{"formula": "ZnAlAsS", "sg": "#160", "xc": "r2SCAN meta-GGA", "K_0 [GPa]": 74}
{"formula": "ordered Hf0.5Zr0.5Ta2", "sg": "#216", "xc": "HSE06 hybrid DFT", "density of states within about 0.2 eV of the Fermi energy [states/eV per atom]": 1.922}
{"formula": "NpBr3F", "sg": "#46", "xc": "r²SCAN+rVV10", "effective valence band density of states (300 K) [cm^-3]": 2e+20, "separation of the two highest valence bands in the VBM spin channel [eV]": 0.06, "splitting between the highest spin-up and highest spin-down valence states [eV]": 0.39}
{"formula": "BiSc6S3", "sg": "#11", "xc": "r2SCAN meta-GGA", "total DOS at the Fermi energy calculated with SOC [per eV per atom]": 0.54}
{"formula": "monoclinic ZnSiO3 pyroxene", "case": "V_Zn, site 4e at 0 0.77 0.25, in the growth that favours it most", "xc": "r²SCAN with HSE06 band edges", "formation energy (E_F = E_g/2) [eV]": 1.83}
{"formula": "ordered Sr0.5Ca0.5IrFeGe2", "sg": "#21", "xc": "HSE06 hybrid DFT", "average volume per atom [Å3/atom]": 18}
{"formula": "YbCd2", "sg": "P63/mmc", "xc": "r2SCAN meta-GGA", "dω/dP of the highest-frequency phonon [cm-1/GPa]": 7.0, "Grüneisen parameter of the highest-frequency mode": 2.05, "lowest Grüneisen parameter among modes from 50 cm-1 upward": 1.4, "incompressibility [GPa]": 52}
{"formula": "Sc4FeZnAlGa", "sg": "#160", "xc": "PET-OMat-S (machine-learned potential)", "K_0 [GPa]": 73}